First-principles data

Task: estimate the r2SCAN+rVV10 result for SnSbF5 (Pbcm).
Answer: isochoric heat capacity (50 K) 49.0 J/(mol K), isochoric heat capacity (100 K) 95.2 J/(mol K), isochoric heat capacity (200 K) 139.3 J/(mol K), isochoric heat capacity (298 K) 156.1 J/(mol K), isochoric heat capacity (600 K) 169.4 J/(mol K) and isochoric heat capacity (1000 K) 172.9 J/(mol K)

Q: What does r2SCAN give for the Hf-Pd-Ga compound Hf₂PdGa₂ (P4/mbm, No. 127)?
A: The cohesive energy is 5.19 eV/atom, the states at Fermi level is 0.36 per eV per atom, the unenhanced Sommerfeld coefficient is 4.20 mJ/(mol K²), the density is 11.46 g/cm³ and the formation energy with spin-orbit coupling is -0.691 eV/atom.

Q: What does PBEsol+DMFT give for the Rh-Ni-Al compound Rh₂NiAl (Fm-3m, No. 225)?
A: The electronic heat capacity coefficient γ is 27.212 mJ/(mol K²).

Task: estimate the PBEsol+DMFT result for the (100) surface of scandium iron silicide ScFeSi (P4/nmm, No. 129) (d_slab = 11.7 Å).
Answer: electronic heat capacity coefficient γ 14.565 mJ/(mol K²)

Task: estimate the r2SCAN result for C1 Co2 La1 Sn2 Y1 (Cm, No. 8).
Answer: energy above hull 78 meV/atom, cohesive energy 4.97 eV/atom, states at Fermi level 0.55 per eV per atom, unenhanced Sommerfeld coefficient 9.10 mJ/(mol K²), density 7.18 g/cm³ and formation energy with spin-orbit coupling -0.455 eV/atom

Q: What does PBEsol+DMFT give for the La-Fe-Al compound LaFe₄Al₈ (I4/mmm, No. 139) (external pressure of 5 GPa)?
A: The electronic heat capacity coefficient γ is 115.82 mJ/(mol K²).

Q: What does r2SCAN give for the Y-Ni-Ag compound Y₄Ni₂Ag₅ (P2/m, No. 10)?
A: The energy above hull is 47 meV/atom, the cohesive energy is 3.94 eV/atom, the states at Fermi level is 0.69 per eV per atom, the unenhanced Sommerfeld coefficient is 17.8 mJ/(mol K²) and the density is 7.24 g/cm³.

Task: estimate the r2SCAN+rVV10 result for amorphous Si61Al39 oxynitride with 26% N (remark: a learned potential made the glass).
Answer: vibrational entropy at 300 K 1.50 k_B per atom and zero-point energy 101 meV/atom

Task: estimate the r2SCAN result for the Sr-Mg-Au compound SrMg₅Au₂ (Immm, No. 71).
Answer: energy above hull 13 meV/atom, cohesive energy 2.61 eV/atom, states at Fermi level 0.48 per eV per atom, unenhanced Sommerfeld coefficient 8.96 mJ/(mol K²), density 5.28 g/cm³ and formation energy with spin-orbit coupling -0.476 eV/atom

Task: estimate the r2SCAN result for CrFeRh2 (Pmmm).
Answer: cohesive energy 4.92 eV/atom, states at Fermi level 0.57 per eV per atom, unenhanced Sommerfeld coefficient 5.40 mJ/(mol K²) and density 9.83 g/cm³

Q: What does PBEsol+DMFT give for the Ir-Cu compound IrCu (Pm-3m, No. 221)?
A: The electronic heat capacity coefficient γ is 12.220 mJ/(mol K²).

Task: estimate the r2SCAN result for the lead aluminum tin sulfide Pb₂AlSnS₅ (Cmc2₁, No. 36).
Answer: energy above hull 55 meV/atom, cohesive energy 3.78 eV/atom, states at Fermi level 0.27 per eV per atom, unenhanced Sommerfeld coefficient 5.76 mJ/(mol K²), density 5.62 g/cm³ and formation energy with spin-orbit coupling -0.692 eV/atom

Task: estimate the r2SCAN result for the Zr-Pd-Pt compound Zr₂Pd₃Pt₄ (C2/m, No. 12).
Answer: energy above hull 72 meV/atom, cohesive energy 6.02 eV/atom, states at Fermi level 0.54 per eV per atom, unenhanced Sommerfeld coefficient 11.43 mJ/(mol K²), density 14.63 g/cm³ and formation energy with spin-orbit coupling -0.841 eV/atom

Q: What does r2SCAN give for the Ti-Rh-Au compound Ti₅Rh₄Au (Pmmm, No. 47)?
A: The energy above hull is 25 meV/atom, the cohesive energy is 5.58 eV/atom, the states at Fermi level is 0.81 per eV per atom, the unenhanced Sommerfeld coefficient is 19.2 mJ/(mol K²), the density is 9.27 g/cm³ and the formation energy with spin-orbit coupling is -0.728 eV/atom.

Task: estimate the PBEsol+DMFT result for 2H-VSe2 (P63/mmc).
Answer: electronic heat capacity coefficient γ 15.222 mJ/(mol K²)

Q: What does r2SCAN, quasi-harmonic to first order, at constant pressure, with the electrons' part, if any give for TaNiGe (Pnma)?
A: The heat capacity at constant pressure at 300 K by r2SCAN is 71.7 J/(mol K).